Calculated properties

Calculations on double perovskite InSr$_2$SbO$_6$ with r²SCAN yield a total magnetic moment per atom of 0.00 μB per atom.